Calculated properties

tetragonal LaPdZnGe₂ (I-4m2, #119) | r²SCAN | hyperbolic window width: 0.01 eV | average interband contribution to Im(ε) in the 800–2500 nm range: 27
wurtzite GaN (P63mc), vacancy of Ga next to interstitial F | HSE (remark: v_Ga–F_i can rearrange into a lower defect; another spin is within 0.1 eV) | total magnetic moment in charge state +1: 1 μ_B
monoclinic Mn₂FePd₈ (C2/m, #12) | r²SCAN | magnetization M: 0.00 μB per atom
monoclinic Fr₂K₂BrCl₃ (Pm, #6) | GGA-PBEsol | formation enthalpy: -1.91 eV per atom